Simulation summary

Ga$_2$RuSc$_5$ (space group Pbam, no. 55) / r2SCAN / interband part of Im ε(ω) at a photon energy of 3 eV 15 / interband part of Im ε(ω) at a photon energy of 5 eV 8.6
InLa$_2$NSr (space group P4/mmm, no. 123) / r2SCAN+rVV10 / interband part of Im ε(ω) at a photon energy of 3 eV 7.7 / interband part of Im ε(ω) at a photon energy of 5 eV 6.5
BaLaPt$_2$ (space group R-3m, no. 166) / r2SCAN / interband part of Im ε(ω) at a photon energy of 3 eV 14 / interband part of Im ε(ω) at a photon energy of 5 eV 4.9
In$_2$IrLa$_3$ (space group Cmmm, no. 65) / r2SCAN / interband part of Im ε(ω) at a photon energy of 0.5 eV 55 / interband part of Im ε(ω) at a photon energy of 0.75 eV 36 / interband part of Im ε(ω) at a photon energy of 1 eV 31 / interband part of Im ε(ω) at a photon energy of 1.25 eV 25 / interband part of Im ε(ω) at a photon energy of 1.5 eV 24 / interband part of Im ε(ω) at a photon energy of 2 eV 22
Bi$_4$CaSrZn$_2$ (space group I4mm, no. 107) / r2SCAN+rVV10 / interband part of Im ε(ω) at a photon energy of 0.5 eV 25 / interband part of Im ε(ω) at a photon energy of 0.75 eV 16 / interband part of Im ε(ω) at a photon energy of 1 eV 6.7 / interband part of Im ε(ω) at a photon energy of 1.25 eV 4.0 / interband part of Im ε(ω) at a photon energy of 1.5 eV 5.7 / interband part of Im ε(ω) at a photon energy of 2 eV 12
Cu$_2$Ge$_4$TaZr (space group P4mm, no. 99) / r2SCAN / interband part of Im ε(ω) at a photon energy of 3 eV 18 / interband part of Im ε(ω) at a photon energy of 5 eV 13
Al$_2$BiPd$_9$ (space group P4/mmm, no. 123) / r2SCAN / interband part of Im ε(ω) at a photon energy of 0.5 eV 56 / interband part of Im ε(ω) at a photon energy of 0.75 eV 42 / interband part of Im ε(ω) at a photon energy of 1 eV 34 / interband part of Im ε(ω) at a photon energy of 1.25 eV 44 / interband part of Im ε(ω) at a photon energy of 1.5 eV 40 / interband part of Im ε(ω) at a photon energy of 2 eV 31
Ir$_8$Y$_3$Zr (space group R3m, no. 160) / r2SCAN / interband part of Im ε(ω) at a photon energy of 3 eV 14 / interband part of Im ε(ω) at a photon energy of 5 eV 7.6
B$_2$CoFe$_4$P (space group I4/mcm, no. 140) / r2SCAN / interband part of Im ε(ω) at a photon energy of 0.5 eV 60 / interband part of Im ε(ω) at a photon energy of 0.75 eV 57 / interband part of Im ε(ω) at a photon energy of 1 eV 37 / interband part of Im ε(ω) at a photon energy of 1.25 eV 26 / interband part of Im ε(ω) at a photon energy of 1.5 eV 21 / interband part of Im ε(ω) at a photon energy of 2 eV 18
Ba2SnGeN (space group P21/m) / r2SCAN+rVV10 / interband part of Im ε(ω) at a photon energy of 0.5 eV 4.6 / interband part of Im ε(ω) at a photon energy of 0.75 eV 6.6 / interband part of Im ε(ω) at a photon energy of 1 eV 5.3 / interband part of Im ε(ω) at a photon energy of 1.25 eV 5.1 / interband part of Im ε(ω) at a photon energy of 1.5 eV 7.1 / interband part of Im ε(ω) at a photon energy of 2 eV 9.2
InIrPdSc (space group F-43m, no. 216) / r2SCAN / interband part of Im ε(ω) at a photon energy of 0.5 eV 45 / interband part of Im ε(ω) at a photon energy of 0.75 eV 51 / interband part of Im ε(ω) at a photon energy of 1 eV 32 / interband part of Im ε(ω) at a photon energy of 1.25 eV 13 / interband part of Im ε(ω) at a photon energy of 1.5 eV 12 / interband part of Im ε(ω) at a photon energy of 2 eV 10
As$_3$InIr$_4$La$_2$ (space group P-4m2, no. 115) / r2SCAN / interband part of Im ε(ω) at a photon energy of 3 eV 14 / interband part of Im ε(ω) at a photon energy of 5 eV 11